First-principles data

According to DFT-PBEsol, Na2AgAsSe4 in No. 82 has a lowest optical phonon at the zone centre (negative if imaginary) of 14.91 cm⁻¹.

According to DFT-PBEsol, ordered Hf0.5Ti1.5MoPt in No. 107 has a lowest optical phonon at the zone centre (negative if imaginary) of 69.93 cm⁻¹.

According to CHGNet 0.3.0+D3(BJ) (machine-learned potential), In3Ga3Sb2P4 in No. 8 ((001) in-plane biaxial strain of +0.8%) has a lowest optical phonon at the zone centre (negative if imaginary) of 23.97 cm⁻¹.

At the DFT-PBEsol level, Zn2PBr in No. 122 shows a lowest optical phonon at the zone centre (negative if imaginary) of 47.29 cm⁻¹, a mean electronic relative permittivity of 6.715 and a long-wavelength refractive index (mean over directions) of 2.591.

According to hybrid DFT (HSE06), the Sr-Au compound Sr2Au in No. 225 has a lowest optical phonon at the zone centre (negative if imaginary) of 77.35 cm⁻¹.

According to optPBE-vdW, Na2TlPBr6 in No. 148 has a lowest optical phonon at the zone centre (negative if imaginary) of 29.34 cm⁻¹.

According to MACE-MPA-0 (machine-learned potential), BaCuAlSi2 in I-4m2 has a lowest optical phonon at the zone centre (negative if imaginary) of 46.36 cm⁻¹.

According to DFT (r2SCAN), the tin lead silicide Sn2PbSi in No. 156 (P = 1.5 GPa) has a lowest optical phonon at the zone centre (negative if imaginary) of 21.44 cm⁻¹.

At the HISS level, indium tantalate in No. 65 (fixed GaTaO4 cell) shows a lowest optical phonon at the zone centre (negative if imaginary) of -137.7 cm⁻¹.

At the hybrid DFT (HSE06) level, the Al-Zr-Sn compound AlZr2Sn in No. 139 shows a lowest optical phonon at the zone centre (negative if imaginary) of 124.0 cm⁻¹.

According to DFT-PBEsol, ordered Y3Sn0.5Ge0.5C in No. 225 has a lowest optical phonon at the zone centre (negative if imaginary) of 50.37 cm⁻¹.

At the DFT-PBEsol level, Ba6Se3TeS2 in No. 12 ((001) in-plane biaxial strain of -3%) shows a lowest optical phonon at the zone centre (negative if imaginary) of 46.89 cm⁻¹, a mean electronic relative permittivity of 5.677 and a long-wavelength refractive index (mean over directions) of 2.383.